First-principles data

According to r2SCAN meta-GGA, WPtCd in P4/nmm (-3% biaxial strain in the (001) plane) has a lowest zone-center optical phonon frequency (negative if imaginary) of 32.52 cm⁻¹.
At the SevenNet-0+D3(BJ) (machine-learned potential) level, Bi3AsSe6 in R3m ((0001) in-plane biaxial strain of -1%) shows a lowest zone-center optical phonon frequency (negative if imaginary) of -35.49 cm⁻¹.